Computed values

Within r2SCAN+rVV10, Pu$_{3}$I$_{7}$Cl (P3m1, #156) is found to have a Cl 3p-band center vs. E$_{F}$ (occupied states) of -5.71 eV.
Within HSE, LaYAgMg (P4mm, #99) (remark: doubtful: it includes the strain energy of another functional's geometry) is found to have a ΔH$_{f}$ of -0.2 eV/atom.